Simulation summary

With HSE06, we obtain for the (001) surface of Cr4AlTe8 in F-43m (5.5 Å film) a computed band gap of 0.00 eV.

Calculations on Mg2HfGa in P4/mmm with HSEsol yield a computed band gap of 0.00 eV.

With HSE06, we obtain for ZnPbNa₂F₈ in Cmmm, no. 65 a computed band gap of 4.21 eV.

Calculations on ZnMg₂As₂ in P3m1, no. 156 with r2SCAN yield a computed band gap of 0.95 eV.

Calculations on PtRh₂Sc₃ in P4/mmm, no. 123 with HSE06 yield a computed band gap of 0.00 eV.

Calculations on RuSbO4 in P2/c with HSE06 yield a computed band gap of 1.72 eV.

With r2SCAN, we obtain for L21 GaTiNi₂ a computed band gap of 0.00 eV.

Calculations on NbCoBa₂O₆ in Fm3̄m, no. 225 with MGGAC yield a computed band gap of 2.08 eV.

With PBEsol, we obtain for AuCu₅Mg₈Ge₂ in C2/m, no. 12 a computed band gap of 0.00 eV.

Calculations on O3-CoNaO₂ (+0.5% uniaxial strain along [1-100]) with HSE03 yield a computed band gap of 3.70 eV.

Calculations on Rh3PdAl4 in P4/mmm with r2SCAN yield a computed band gap of 0.00 eV.

Calculations on PdRb₄As₂S₈ in P1̄, no. 2 with r2SCAN+rVV10 yield a computed band gap of 1.91 eV.